Within DFT-PBEsol, Ti2SnO6 (C2) is found to have a unit-cell volume (18 atoms) of 338.1 Å³.
KNa3Cl4 (Pm-3m) was studied in DFT-PBE, where its unit-cell volume equals 206.4 Å³ and its number of formula units Z equals 1.
Within DFT-r2SCAN, Cd₄RbP₂As (P4/mmm, no. 123) is found to have a unit-cell volume (8 atoms) of 209.9 Å³ and a volume per atom of 26.23 Å³.
Within DFT-r2SCAN, Co₁₂Y₂P₇ (P-6, no. 174) is found to have a unit-cell volume (Z = 1) of 249.3 Å³.